{"formula": "PbCsBr₃", "sg": "R3̄c, no. 167", "xc": "PBEsol", "ΔE (vs. Pnma phase) [meV atom⁻¹]": 10.43}